Simulation summary

## PdAg5 intermetallic (space group Cmmm)
r²SCAN+SOC results
unit cell volume: 201.6 Å³
number of atoms in the cell: 12

## Nb2Co3Ir3 intermetallic (space group Amm2)
r²SCAN results
cell volume V (Z = 2): 220.0 Å³